## PtNi$_3$Fe (P$\bar{1}$, No. 2)
DFT-r2SCAN results
Fe 3d PDOS per atom integrated over occupied states: 6.6
DOS-weighted average of E − E$_F$ over occupied Fe 3d states: -3.50 eV
Ni 3d PDOS per atom integrated over occupied states: 8.8
DOS-weighted average of E − E$_F$ over occupied Ni 3d states: -2.20 eV
Pt 5d PDOS per atom integrated over occupied states: 9.0
DOS-weighted average of E − E$_F$ over occupied Pt 5d states: -4.11 eV

## GaY$_6$Se$_5$ (C2/m, No. 12)
DFT-r2SCAN results
Y 4d PDOS per atom integrated over occupied states: 2.1
Ga 4s PDOS per atom integrated over occupied states: 1.2
DOS-weighted average of E − E$_F$ over occupied Ga 4s states: -6.42 eV
Ga 4p PDOS per atom integrated over occupied states: 2.6
DOS-weighted average of E − E$_F$ over occupied Ga 4p states: -1.50 eV
Se 4p PDOS per atom integrated over occupied states: 4.6